## GdIBr in P6_3mc, #186
r2SCAN+rVV10 results
remark: the magnetic order is undecided
net magnetic moment μ: 2.7 μ_B/atom

## Au4V in C2/m, #12
rMS-RPBEl results
net magnetic moment μ: 0.0 μ_B/atom
experiment: Au4V (I4/m): saturation moment per atom 0.2 μB (0 K, approximate value, ordered alloy)

## V4CuGa3 in P-4m2
r²SCAN results
net magnetic moment μ: 0.0 μ_B/atom

## AlFeMn in P4/nmm, #129
r²SCAN results
net magnetic moment μ: 0.0 μ_B/atom

## ordered VGe0.25Sn0.75 in P-43m, #215
mBEEF results
remark: not the ground state
net magnetic moment μ: 1.5 μ_B/atom

## IrGaCa2O6 in P2_1/c, #14
r²SCAN results
net magnetic moment μ: 0.0 μ_B/atom

## Al5RuCo4 in P4/mmm, #123
r²SCAN results
net magnetic moment μ: 0.0 μ_B/atom

## PuHI2 in R3m, #160
r2SCAN+rVV10 results
net magnetic moment μ: 0.0 μ_B/atom

## zincblende cadmium telluride
r2SCAN+rVV10 results
net magnetic moment μ: 0.0 μ_B/atom

## Sr3S2F2 in I213
r²SCAN results
net magnetic moment μ: 0.0 μ_B/atom

## Cr5O12 in Pbcn
r2SCAN+U results
net magnetic moment μ: 0.0 μ_B/atom

## MnMgTlCl5 in C2/c, #15
r2SCAN+U+rVV10 results
net magnetic moment μ: 0.0 μ_B/atom

## Bi7AgGe8Te20 in P1, #1
r2SCAN+rVV10 results
net magnetic moment μ: 0.0 μ_B/atom

## RbNaRuF6 in P312
GGA-PBEsol results
net magnetic moment μ: 0.2 μ_B/atom

## NdAg9Au17 in Imm2
r²SCAN results
remark: 4f moments left out
net magnetic moment μ: 0.0 μ_B/atom

## TiAu3Zn2 in P4/mmm, (110) surface, 6.5 Å film
r²SCAN results
net magnetic moment μ: 0.2 μ_B/atom

## Rh4Co5 in I4/mmm, (110) surface, 10.8 Å film
HISS results
net magnetic moment μ: 1.7 μ_B/atom

## Pa2LiNa3S6 in C2/m, #12
r²SCAN results
net magnetic moment μ: 0.0 μ_B/atom

## BeTi3B5 in R32, #155
r²SCAN results
net magnetic moment μ: 0.0 μ_B/atom

## Ni2Pt7 in P-31m, #162, P = 5 GPa
vdW-DF-cx results
net magnetic moment μ: 0.4 μ_B/atom

## η-Mn3N2 in I4/mmm
r²SCAN results
net magnetic moment μ: 0.0 μ_B/atom

## Nb13Ge3 in Fm-3, #202
r²SCAN results
net magnetic moment μ: 0.0 μ_B/atom

## CoFe3Hf2 in P6_3/mmc, #194
r²SCAN results
net magnetic moment μ: 1.2 μ_B/atom

## C16H20Co3N14O12 in P-1, #2
r2SCAN+rVV10 results
net magnetic moment μ: 0.1 μ_B/atom

## GaAu3O4 in C2, #5
r²SCAN results
net magnetic moment μ: 0.0 μ_B/atom

## Fe2Ni3 in Fdd2
r²SCAN results
net magnetic moment μ: 1.6 μ_B/atom
experiment: Fe0.4Ni0.6 (alloy, Fm-3m): saturation moment per atom 1.45 μB

## CuYSb2 in P4/nmm, #129
r²SCAN results
net magnetic moment μ: 0.0 μ_B/atom

## AuSmGe in P6_3mc, #186
r²SCAN results
remark: 4f moments left out
net magnetic moment μ: 0.0 μ_B/atom

## Mg24Pt16Zn9 in R3m
GGA-PBEsol results
net magnetic moment μ: 0.0 μ_B/atom

## Ru6CoNi3 in P4mm, -1.2% biaxial strain in the (001) plane
SOGGA results
remark: doubtful
net magnetic moment μ: 0.1 μ_B/atom

## ScSrAs in P4/nmm, #129
r2SCAN+rVV10 results
net magnetic moment μ: 0.3 μ_B/atom

## SrRhF6 in R-3, on the lattice of CaRhF6
r²SCAN results
net magnetic moment μ: 0.1 μ_B/atom